* H2NaRbS2 in I4/m: HSE06 theoretical direct band gap 4.52 eV, theoretical fundamental gap including spin–orbit effects 4.44 eV
* Li3La2NpS6 in C2/m: r2SCAN effective mass of electrons 0.59 m_e
* C2Gd in I4/mmm: r2SCAN average volume per atom 14.5 Å³/atom
* AgCd3O4 in Pm-3m, (110) surface: r2SCAN surface energy σ 0.99 J m⁻²